When FeB2 (space group P6/mmm) is calculated with r2SCAN, quasi-harmonic to first order, at constant pressure, with the electrons' part, if any, the heat capacity at constant pressure at 300 K by r2SCAN is 50.1 J/(mol K). When tetragonal Au2HfRh (space group P4/nmm, #129) is calculated with r2SCAN meta-GGA, the energy above hull is 0.0 meV/atom, the cohesive energy is 5.30 eV/atom, the states at Fermi level is 0.45 per eV per atom, the unenhanced Sommerfeld coefficient is 4.28 mJ/(mol K²), the density is 16.44 g/cm³ and the formation energy with spin-orbit coupling is -0.650 eV/atom. When orthorhombic AgRhZn6 (space group Pmm2, #25) is calculated with r2SCAN meta-GGA, the energy above hull is 39 meV/atom, the cohesive energy is 2.33 eV/atom, the states at Fermi level is 0.27 per eV per atom, the unenhanced Sommerfeld coefficient is 5.12 mJ/(mol K²) and the density is 8.88 g/cm³. We ran PBEsol+DMFT on rhombohedral Fe4MgTi3 (space group R-3m, #166) and found that its electronic heat capacity coefficient γ is 57.904 mJ/(mol K²). We ran r2SCAN meta-GGA on hexagonal MoPZr (space group P-62m, #189) and found that its specific heat at 300 K is 0.313 J/(g K) and its electrons part of heat capacity is 0.9 J/(mol K). We ran r2SCAN+U on monoclinic CoNa4O6Te (space group P2/c, #13) and found that its vibrational entropy (50 K) is 12 J/(mol K), its vibrational entropy (100 K) is 53 J/(mol K), its vibrational entropy (200 K) is 154 J/(mol K), its vibrational entropy (298 K) is 240 J/(mol K), its vibrational entropy (600 K) is 425 J/(mol K) and its vibrational entropy (1000 K) is 571 J/(mol K). When AuNiIn (space group F-43m) (on the lattice of AuAgIn) is calculated with PBEsol+DMFT, the electronic heat capacity coefficient γ is 12.246 mJ/(mol K²). We ran r2SCAN meta-GGA on monoclinic Au4Ca3Pd2 (space group C2/m, #12) and found that its energy above hull is 76 meV/atom, its cohesive energy is 3.81 eV/atom, its states at Fermi level is 0.39 per eV per atom, its unenhanced Sommerfeld coefficient is 8.28 mJ/(mol K²), its density is 9.36 g/cm³ and its formation energy with spin-orbit coupling is -0.685 eV/atom. We ran r2SCAN meta-GGA on amorphous Fe60Ge40 (remark: a learned potential made the glass; some cells are partly ordered) and found that its vibrational entropy at 300 K is 4.04 k_B per atom and its zero-point energy is 31.7 meV/atom. We ran r2SCAN meta-GGA on orthorhombic GaMgNO (space group Pca2_1, #29) and found that its isochoric heat capacity (50 K) is 6.4 J/(mol K), its isochoric heat capacity (100 K) is 23.2 J/(mol K), its isochoric heat capacity (200 K) is 53.2 J/(mol K), its isochoric heat capacity (298 K) is 71.6 J/(mol K), its isochoric heat capacity (600 K) is 90.8 J/(mol K) and its isochoric heat capacity (1000 K) is 96.4 J/(mol K). When BaP15 (space group P-1) is calculated with r2SCAN+rVV10, the energy above hull is 49 meV/atom, the cohesive energy is 3.65 eV/atom, the states at Fermi level is 0.30 per eV per atom, the unenhanced Sommerfeld coefficient is 11.4 mJ/(mol K²) and the density is 2.82 g/cm³. We ran r2SCAN meta-GGA on hexagonal AlCCrV (space group P6_3mc, #186) and found that its energy above hull is 74 meV/atom, its cohesive energy is 5.19 eV/atom, its states at Fermi level is 0.50 per eV per atom, its unenhanced Sommerfeld coefficient is 4.76 mJ/(mol K²) and its density is 5.05 g/cm³. When the tetragonal LaNiO4Sr(100) surface (space group I4mm, #107) (t_film = 5.7 Å) is calculated with PBEsol+DMFT, the electronic heat capacity coefficient γ is 15.330 mJ/(mol K²). We ran r2SCAN meta-GGA on monoclinic CoHfNbSi2 (space group C2/m, #12) and found that its energy above hull is 27 meV/atom, its cohesive energy is 6.13 eV/atom, its states at Fermi level is 0.47 per eV per atom, its unenhanced Sommerfeld coefficient is 5.55 mJ/(mol K²), its density is 8.68 g/cm³ and its formation energy with spin-orbit coupling is -0.758 eV/atom. We ran r2SCAN meta-GGA on tetragonal AlCa2Cu3Ga4 (space group P-4m2, #115) and found that its energy above hull is 62 meV/atom, its cohesive energy is 3.46 eV/atom, its states at Fermi level is 0.37 per eV per atom, its unenhanced Sommerfeld coefficient is 8.8 mJ/(mol K²) and its density is 5.37 g/cm³. When cubic Au6Ba2GaSi (space group Fm-3m, #225) is calculated with r2SCAN meta-GGA, the energy above hull is 92 meV/atom, the cohesive energy is 3.74 eV/atom, the states at Fermi level is 0.25 per eV per atom, the unenhanced Sommerfeld coefficient is 5.9 mJ/(mol K²), the density is 10.44 g/cm³ and the formation energy with spin-orbit coupling is -0.513 eV/atom. When YCoNiSi2 (space group I-4m2) is calculated with r2SCAN meta-GGA, the energy above hull is 0.0 meV/atom, the cohesive energy is 5.39 eV/atom, the states at Fermi level is 0.38 per eV per atom, the unenhanced Sommerfeld coefficient is 4.50 mJ/(mol K²) and the density is 5.90 g/cm³. We ran r2SCAN meta-GGA on w-InN and found that its mean linear thermal expansion coefficient at 300 K is 3.552 10⁻⁶/K, its mean Grüneisen parameter at 300 K is 0.720, its heat capacity at constant pressure at 300 K is 39.04 J/(mol K) and its entropy at 298.15 K is 45.08 J/(mol K). In the lab, InN (P63mc) shows a linear thermal expansion coefficient of 3.8 10⁻⁶/K (wurtzite, 298 K), a heat capacity of 41.2 J/(mol K) (wurtzite, 300 K) and a standard entropy of 10.4 cal/(mol K) (298.15 K). We ran r2SCAN meta-GGA on YSF (space group Pnma) and found that its isochoric heat capacity (50 K) is 14.1 J/(mol K), its isochoric heat capacity (100 K) is 36.9 J/(mol K), its isochoric heat capacity (200 K) is 59.1 J/(mol K), its isochoric heat capacity (298 K) is 66.9 J/(mol K), its isochoric heat capacity (600 K) is 72.6 J/(mol K) and its isochoric heat capacity (1000 K) is 74.1 J/(mol K). When hexagonal Al3Ge2La3Pt (space group P-62m, #189) is calculated with r2SCAN meta-GGA, the energy above hull is 61 meV/atom, the cohesive energy is 4.89 eV/atom, the states at Fermi level is 0.53 per eV per atom, the unenhanced Sommerfeld coefficient is 11.34 mJ/(mol K²), the density is 6.80 g/cm³ and the formation energy with spin-orbit coupling is -0.890 eV/atom. We ran PBEsol+DMFT on tetragonal BCo2 (space group I4/mmm, #139) and found that its electronic heat capacity coefficient γ is 18.900 mJ/(mol K²). Experiment gives BCo2 (I4/mcm) a Sommerfeld coefficient of 13.401 mJ/(mol K²). When Pt2HfGe (space group Cmcm) is calculated with r2SCAN meta-GGA, the energy above hull is 100 meV/atom, the cohesive energy is 6.30 eV/atom, the states at Fermi level is 0.42 per eV per atom, the unenhanced Sommerfeld coefficient is 3.92 mJ/(mol K²), the density is 15.99 g/cm³ and the formation energy with spin-orbit coupling is -0.874 eV/atom. When cubic Ba2O6SeSr (space group Fm-3m, #225) is calculated with r2SCAN+rVV10, harmonic, at constant volume, the harmonic heat capacity at 298 K by r2SCAN is 198 J/(mol K). We ran r2SCAN meta-GGA on tetragonal Cu4PtSc5 (space group P4/mmm, #123) and found that its energy above hull is 20 meV/atom, its cohesive energy is 4.62 eV/atom, its states at Fermi level is 0.60 per eV per atom, its unenhanced Sommerfeld coefficient is 14.1 mJ/(mol K²), its density is 6.54 g/cm³ and its formation energy with spin-orbit coupling is -0.478 eV/atom.